Q: What does DFT-r2SCAN give for orthorhombic copper cadmium germanium sulfide?
A: The average on-site harmonic force constant for copper is 61 N/m, the average on-site harmonic force constant for cadmium is 91 N/m, the average on-site harmonic force constant for germanium is 235 N/m and the average on-site harmonic force constant for sulfur is 150 N/m.

Q: What does r²SCAN+U give for MnB2S4O16 (space group P21/c)?
A: The average on-site harmonic force constant for manganese is 123 N/m, the average on-site harmonic force constant for boron is 486 N/m, the average on-site harmonic force constant for sulfur is 1282 N/m and the average on-site harmonic force constant for oxygen is 420 N/m.

Q: What does DFT-r2SCAN give for orthorhombic Mg₂GaTaN₄ (space group Pmn2₁, no. 31)?
A: The average on-site harmonic force constant for magnesium is 173 N/m, the average on-site harmonic force constant for gallium is 255 N/m, the average on-site harmonic force constant for tantalum is 640 N/m and the average on-site harmonic force constant for nitrogen is 280 N/m.

Q: What does r²SCAN+rVV10 give for CaSb2Te4 (space group R-3m)?
A: The average on-site harmonic force constant for calcium is 67 N/m, the average on-site harmonic force constant for antimony is 71 N/m and the average on-site harmonic force constant for tellurium is 68 N/m.

Task: estimate the DFT-r2SCAN result for orthorhombic CrSiAsO (space group Pmc2₁, no. 26).
Answer: average on-site harmonic force constant for chromium 176 N/m, average on-site harmonic force constant for silicon 275 N/m, average on-site harmonic force constant for arsenic 162 N/m and average on-site harmonic force constant for oxygen 263 N/m

Task: estimate the DFT-r2SCAN result for rhombohedral Bi₂MgHfO₆ (space group R3, no. 146).
Answer: average on-site harmonic force constant for bismuth 184 N/m, average on-site harmonic force constant for magnesium 148 N/m, average on-site harmonic force constant for hafnium 381 N/m and average on-site harmonic force constant for oxygen 163 N/m

Q: What does r²SCAN+rVV10 give for triclinic titanium azide trichloride (space group P-1, no. 2)?
A: The average on-site harmonic force constant for titanium is 276 N/m, the average on-site harmonic force constant for nitrogen is 705 N/m and the average on-site harmonic force constant for chlorine is 96 N/m.

Task: estimate the r²SCAN+U result for rhombohedral Zn₂FeRh₃O₈ (space group R-3m, no. 166).
Answer: average on-site harmonic force constant for zinc 151 N/m, average on-site harmonic force constant for iron 209 N/m, average on-site harmonic force constant for rhodium 514 N/m and average on-site harmonic force constant for oxygen 236 N/m

Task: estimate the DFT-r2SCAN result for orthorhombic CuSnSbS₄ (space group Imma, no. 74).
Answer: average on-site harmonic force constant for copper 52 N/m, average on-site harmonic force constant for tin 131 N/m, average on-site harmonic force constant for antimony 108 N/m and average on-site harmonic force constant for sulfur 99 N/m

Task: estimate the DFT-r2SCAN result for triclinic Ag₂PdIrF₈ (space group P-1, no. 2).
Answer: average on-site harmonic force constant for silver 61 N/m, average on-site harmonic force constant for palladium 327 N/m, average on-site harmonic force constant for iridium 754 N/m and average on-site harmonic force constant for fluorine 135 N/m

Q: What does DFT-r2SCAN give for tetragonal ScIn(PO₄)₂ (space group I-4m2, no. 119)?
A: The average on-site harmonic force constant for scandium is 229 N/m, the average on-site harmonic force constant for indium is 245 N/m, the average on-site harmonic force constant for phosphorus is 990 N/m and the average on-site harmonic force constant for oxygen is 347 N/m.

Q: What does r²SCAN+rVV10 give for orthorhombic tetraindium tritelluride (space group Pnnm, no. 58)?
A: The average on-site harmonic force constant for indium is 75 N/m and the average on-site harmonic force constant for tellurium is 76 N/m.

Task: estimate the DFT-r2SCAN result for tetragonal Zn₄BeS₅ (space group I-4m2, no. 119).
Answer: average on-site harmonic force constant for zinc 119 N/m, average on-site harmonic force constant for beryllium 105 N/m and average on-site harmonic force constant for sulfur 164 N/m

Q: What does DFT-r2SCAN give for monoclinic lutetium metaphosphate (space group Cc, no. 9)?
A: The average on-site harmonic force constant for lutetium is 265 N/m, the average on-site harmonic force constant for phosphorus is 1050 N/m and the average on-site harmonic force constant for oxygen is 399 N/m.

Q: What does r²SCAN+U give for orthorhombic Y₃FeO₆ (space group Cmc2₁, no. 36)?
A: The average on-site harmonic force constant for yttrium is 233 N/m, the average on-site harmonic force constant for iron is 344 N/m and the average on-site harmonic force constant for oxygen is 180 N/m.

Task: estimate the DFT-r2SCAN result for rhombohedral Ba₃Sc₄O₉ (space group R-3, no. 148).
Answer: average on-site harmonic force constant for barium 108 N/m, average on-site harmonic force constant for scandium 267 N/m and average on-site harmonic force constant for oxygen 151 N/m

Q: What does DFT-r2SCAN give for monoclinic Sr₃UZr₂N₆ (space group C2/m, no. 12)?
A: The average on-site harmonic force constant for strontium is 128 N/m, the average on-site harmonic force constant for uranium is 370 N/m, the average on-site harmonic force constant for zirconium is 204 N/m and the average on-site harmonic force constant for nitrogen is 135 N/m.

Q: What does r²SCAN+rVV10 give for Ag2SiTe3 (space group Cmc21)?
A: The average on-site harmonic force constant for silver is 52 N/m, the average on-site harmonic force constant for silicon is 167 N/m and the average on-site harmonic force constant for tellurium is 118 N/m.

Q: What does r²SCAN+U give for tetragonal Ba₂YFe₃O₈ (space group P4/mmm, no. 123)?
A: The average on-site harmonic force constant for barium is 130 N/m, the average on-site harmonic force constant for yttrium is 172 N/m, the average on-site harmonic force constant for iron is 259 N/m and the average on-site harmonic force constant for oxygen is 157 N/m.

Task: estimate the DFT-r2SCAN result for rhombohedral Li₈PuO₆ (space group R-3, no. 148).
Answer: average on-site harmonic force constant for lithium 83 N/m, average on-site harmonic force constant for plutonium 396 N/m and average on-site harmonic force constant for oxygen 148 N/m

Task: estimate the DFT-r2SCAN result for monoclinic iridium diphosphide (space group P2₁/c, no. 14).
Answer: average on-site harmonic force constant for iridium 380 N/m and average on-site harmonic force constant for phosphorus 274 N/m

Task: estimate the DFT-r2SCAN result for α-sodium hexafluoroaluminate.
Answer: average on-site harmonic force constant for sodium 61 N/m, average on-site harmonic force constant for aluminum 408 N/m and average on-site harmonic force constant for fluorine 130 N/m

Q: What does r²SCAN+rVV10 give for Ba2P7Cl (space group P21/m)?
A: The average on-site harmonic force constant for barium is 59 N/m, the average on-site harmonic force constant for phosphorus is 186 N/m and the average on-site harmonic force constant for chlorine is 30 N/m.

Task: estimate the DFT-r2SCAN result for rhombohedral Li₃SrMnN₃ (space group R-3, no. 148).
Answer: average on-site harmonic force constant for lithium 77 N/m, average on-site harmonic force constant for strontium 110 N/m, average on-site harmonic force constant for manganese 477 N/m and average on-site harmonic force constant for nitrogen 205 N/m